Computed values

Compound & Symmetry & Functional & Remark & Magnetic moment [μB/formula unit] \\
\hline
MnY3O6 & P2_1/c & r²SCAN+U & - & 0.00 \\
Mn4FeGe & Cmmm & r2SCAN & - & 0.00 \\
cubic Ni$_{12}$Co$_{17}$ & I$\bar{4}$3m, no. 217 & r2SCAN & - & 39.91 \\
tetragonal Li$_3$Ti$_2$Hf & P4/mmm, no. 123 & r²SCAN+SOC & another spin order may be lower & 1.99 \\
Bh CoPt & P-6m2 & optB86b-vdW & - & 2.18 \\
monoclinic C$_3$N$_3$Cl$_7$ & Cm, no. 8 & r²SCAN+D4 & - & 0.00 \\
GaAl3O6 & P21 & r2SCAN & - & 0.00 \\
orthorhombic AlNi$_3$Fe$_2$ & Cmmm, no. 65 & r2SCAN & - & 6.90 \\